r²SCAN run on Zn2Ga3 [C2/m] finished: mean Bader charge (Zn) = 0.06 e, mean Bader charge (Ga) = -0.04 e